DFT results

## La3YSc4O12 [Pm]
HSE06 hybrid DFT results
net magnetization: 0.00 μB per atom

## Zr4B6S [P63/mmc]
DFT (PBEsol) results
net magnetization: 0.00 μB per atom

## Sc2MnGa3 [P63/mmc]
r2SCAN meta-GGA results
net magnetization: 0.35 μB per atom

## CuGa2AsTe2 [I-4m2]
r2SCAN meta-GGA results
net magnetization: 0.00 μB per atom